Simulation summary

Q: What does a dielectric-dependent hybrid with spin–orbit coupling give for CaHfO3/AgNbO3 on SrTiO3(001) (remark: this method failed a lab check: barrier for electrons)?
A: The CBM of AgNbO3 relative to CaHfO3 is -3.30 eV.

Q: What does HSE06 with spin–orbit coupling give for an In0.1875Ga0.8125As0.5625P0.4375/In0.4375Al0.5625As0.375P0.625 heterostructure on GaAs(001)?
A: The CBM of In0.4375Al0.5625As0.375P0.625 relative to In0.1875Ga0.8125As0.5625P0.4375 is 0.140 eV, the VBM of In0.1875Ga0.8125As0.5625P0.4375 relative to In0.4375Al0.5625As0.375P0.625 is 0.356 eV, the calculated band gap of In0.1875Ga0.8125As0.5625P0.4375 is 1.522 eV and the calculated band gap of In0.4375Al0.5625As0.375P0.625 is 2.019 eV.